formula & symmetry & method & remark & result \\
\hline
Fe2CoTlCl8 & P-1 & r2SCAN+U+rVV10 & - & magnetic moment 6.0 μB/formula unit \\
BaCO3·H2O & Ama2 & r2SCAN+rVV10 & - & net magnetic moment per f.u. 0.00 Bohr magnetons \\
CsK$_{2}$Mn$_{3}$F$_{9}$ & No. 194 & r²SCAN & - & total spin moment per formula unit 0.00 μB \\
YZr$_{3}$Co$_{8}$ & No. 160 & r²SCAN & - & total magnetic moment per formula unit 7.52 μB \\
EuGdCuTe$_{3}$ & No. 63 & GGA-PBE & - & net moment 0.00 μB/formula unit \\
CoAg2 & I4/mmm & r²SCAN & another spin order may be lower & net magnetisation 1.88 μB per formula unit \\
Sr3In2P4 & Pnnm & r2SCAN+rVV10 & - & net magnetic moment 0.00 μB/formula unit \\
MgLu$_{2}$RhO$_{6}$ & No. 148 & r²SCAN & another spin order may be lower & magnetic moment per formula unit 1.00 μB \\
Fe$_{3}$Co$_{4}$Ni$_{3}$ & No. 156 & r²SCAN & another spin order may be lower & total magnetic moment 17.80 μB per formula unit \\
Ba$_{3}$V$_{4}$O$_{13}$ & No. 15 & HSE & - & magnetic moment 0.00 μB/formula unit \\
MnNi$_{6}$Ge$_{4}$Si$_{2}$ & No. 191 & GGA-PBE & - & magnetic moment 0.00 μB/formula unit \\
half-Heusler NiMnSb & F-43m & GGA-PBEsol & - & magnetic moment 4.00 μB/formula unit \\
Cd2C2O3SI4 & P1 & r²SCAN & - & net magnetic moment 0.00 μB per formula unit \\
LiBaVO$_{4}$ & No. 82 & r²SCAN & - & total magnetic moment per formula unit 0.00 μB \\
DyMg$_{2}$Cu$_{9}$ & No. 194 & r²SCAN & 4f moments left out & magnetic moment per formula unit 0.00 μB \\
TiVCl$_{6}$ & No. 162 & vdW-DF-cx & other calculations of this phase find no net moment & magnetic moment 1.95 μB per formula unit \\
TiNi$_{5}$ & No. 65 & r²SCAN & - & magnetic moment per formula unit 1.34 μB \\
Na$_{3}$AlAs$_{2}$ & No. 72 & r2SCAN+rVV10 & - & magnetic moment per formula unit 0.00 μB \\
HgCd$_{2}$Te$_{2}$Se & No. 36 & r2SCAN+rVV10 & - & magnetic moment 0.00 μB per formula unit \\
Ba$_{2}$GeN & No. 62 & r2SCAN+rVV10 & the magnetic order is undecided & net magnetisation 0.4 μB per formula unit \\
KAmAsS$_{4}$ & No. 11 & r2SCAN+rVV10 & - & net moment per formula unit 0.00 μB \\
Li$_{2}$CoTiO$_{4}$ & No. 12 & r²SCAN & another spin order may be lower & total spin moment 3.00 μB/formula unit \\
VMnNi$_{2}$Sb$_{2}$ & No. 216 & r²SCAN & - & total magnetic moment per formula unit 6.02 μB \\
Ra2SrNpO6 & P21/c & r²SCAN & - & total spin moment 0.00 μB/formula unit \\